crystal; symmetry; system; functional; remark; result; experiment
Y-Al compound YAl; Cmcm; (110) slab, outermost layer Y, subsurface Al; r2SCAN; -; tensile surface stress averaged over directions -0.5 N/m; -
lead magnesium tin telluride Pb2MgSnTe4; R3m; (11-20) in-plane biaxial strain of -2%; CHGNet 0.3.0 (machine-learned potential); without LO-TO splitting; highest zone-center phonon frequency 146 cm⁻¹; -
P-3m1 Ni2In3(0001) on P63/mmc WS2(0001); -; -; r²SCAN+rVV10 with HSE06 band edges; this method failed a lab check: a barrier's change between two metals on one substrate; "electron barrier 0.43 eV; hole barrier 1.07 eV"; -
In-Ag compound In3Ag5; Amm2; -; HSE03; -; "density of states within about 0.4 eV of the Fermi level 0.260 states/eV per atom; energy of mixing from Ag and In in the P63/mmc structure -54.97 meV/atom"; -
Ge4S2SeTe; P4mm; -; SevenNet-0 (machine-learned potential); -; formation energy -0.15 eV per atom; -
ScGa; Cmcm; -; r2SCAN; -; "density 4.78 g/cm³; energy above competing phases -35 meV/atom; cohesive energy 4.11 eV/atom; states at Fermi level 0.65 per eV per atom"; -
barium platinum indium germanide Ba2Pt6InGe; C2/m; -; r2SCAN; -; "permittivity at 633 nm (ε1) 3.1; permittivity at 633 nm (ε2) 20"; -
strontium calcium selenide SrCa2Se3; Immm; -; r2SCAN; -; r2SCAN gap without the coupling 2.53 eV; -
C20H14Cl2; P21/c; -; r²SCAN+rVV10; -; "energy above hull 128 meV/atom; cohesive energy 5.31 eV/atom; density 1.50 g/cm³"; -
Cd3HgS2Se2; R3m; -; TASK; -; mean electron effective mass 0.14 electron masses; -
MnSO4; Cmcm; at 600 K; r²SCAN+U; -; "lattice thermal conductivity (a) 2.6 W/(m K); lattice thermal conductivity (b) 1.7 W/(m K); lattice thermal conductivity (c) 2.0 W/(m K)"; -
Sc-Nb-Pt compound ScNbPt6; P4/mmm; -; r2SCAN; -; "states at the Fermi level per eV per atom of its element (Sc 3d) 0.030; states at the Fermi level per eV per atom of its element (Nb 4d) 0.65; states at the Fermi level per eV per atom of its element (Pt 5d) 0.079"; -
CrMnTeO6; C2/c; -; r²SCAN+U; -; "effective density of valence states at 300 K 3.2e+20 per cm³; distance to the next valence band of its spin 0.01 eV; distance to the valence top of the other spin 0.97 eV"; -
Ca3MgSe4; P4/mmm; electrons; r²SCAN with spin–orbit coupling; -; "Seebeck coefficient at 600 K (doping 1e+18 per cm³) -530 μV/K; Seebeck coefficient at 600 K (doping 1e+19 per cm³) -333 μV/K; Seebeck coefficient at 600 K (doping 1e+20 per cm³) -153 μV/K; Seebeck coefficient at 600 K (doping 1e+21 per cm³) -55 μV/K"; -
strontium lanthanum telluride SrLa4Te5; I4/mmm; (100) slab, 6.8 Å slab; r2SCAN; -; "mean distance to the nearest neighbour 3.176 Å; distance between the film's outermost nuclei 4.867 Å; shortest distance between two atoms 3.063 Å"; -
cobalt iron aluminum oxide CoFeAlO4; P41; -; r²SCAN+U; -; magnetisation 0.33 T; CoFeAlO4 (spinel, Fd-3m): saturation moment per atom 0.133 μB (0 K)
HgGeS; P3m1; CB electrons; HSE06 with spin–orbit coupling; -; "highest power factor over relaxation time (300 K) 11 ×10¹⁰ W/(m K² s); highest power factor over relaxation time (600 K) 28 ×10¹⁰ W/(m K² s); highest power factor over relaxation time (900 K) 51 ×10¹⁰ W/(m K² s)"; -
ScV2O6; Cm; -; r²SCAN+U; -; largest spin moment within a sphere 0.70 μB; -
Sc-Hf-Rh compound ScHfRh; P4/nmm; -; r2SCAN; -; "unscreened plasma energy of free electrons 3.64 eV; least unscreened plasma energy over polarisations 2.73 eV; lowest plasmon 13.22 eV; sunlight absorbed by an opaque piece 45 %; daylight through a 10 nm film 26 %; width of hyperbolic range 0.00 eV"; -
Ir-In-Sn compound IrInSn3; Pmma; -; r2SCAN; -; states at Fermi level with spin-orbit coupling 0.44 per eV per atom; -
CaGeO3 perovskite; Pnma; -; r2SCAN; -; "bulk over shear modulus 1.71; longitudinal sound speed 8.29 km/s; transverse sound speed 4.75 km/s; mean sound speed 5.28 km/s; Debye temperature 721 K; minimum lattice thermal conductivity 2.1 W/(m K)"; longitudinal speed of sound 8.15 km/s (perovskite), transverse speed of sound 4.59 km/s (perovskite)
barium titanium vanadium oxide BaTiV2O8; P-3m1; -; r2SCAN; -; bulk modulus 77 GPa; -
orthorhombic NaAlF4(010) on orthorhombic CdP2(100); -; -; r²SCAN+rVV10; -; "work of separation 0.320 J/m²; shortest distance across 2.62 Å; interface dipole -0.643 eV"; -
Au-Pd-Cu-In compound Au2PdCuIn2; C2; -; r2SCAN; -; lowest optical phonon at the zone centre (negative if imaginary) 32.45 cm⁻¹; -
AgPdI3O9; P-1; -; revTPSS; it relaxed far from the starting structure; formation energy -0.24 eV per atom; -
HfSiO4; I41/amd; +1% uniaxial strain along [001]; PBEsol; doubtful: the result may have an error that comes from the set-up or the analysis; mean electron effective mass 1.58 electron masses; -
Ce3Cm5N8; R-3m; -; r2SCAN; -; theoretical band gap with spin-orbit coupling 0.00 eV; -
antiperovskite Ca3SnO; Pm-3m; Li on Ca's site; r²SCAN with HSE06 band edges; -; "transition level above valence band (0/-1) 0.00 eV; transition level below conduction band (0/-1) 0.37 eV"; -
Sc-Ni-Ga compound ScNiGa; C2/m; -; r2SCAN; -; "colour CIELAB (L*) 78; colour CIELAB (a*) 0.00; colour CIELAB (b*) 4; colour CIELAB (C*) 4"; -
La-Rh-Pd-In compound La2Rh3PdIn2; P3m1; -; r2SCAN; -; "mean Bader charge (La) 1.49 e; mean Bader charge (Rh) -0.92 e; mean Bader charge (Pd) -0.79 e; mean Bader charge (In) 0.28 e"; -
Ca-La-Mg compound CaLa4Mg5; P4/mmm; -; r2SCAN; -; "nearest neighbours (La–Mg) 3.44 Å; nearest neighbours (Ca–Mg) 3.45 Å"; -
Cu2MgSiS2Te2; C2; -; WC; -; formation energy -0.47 eV per atom; -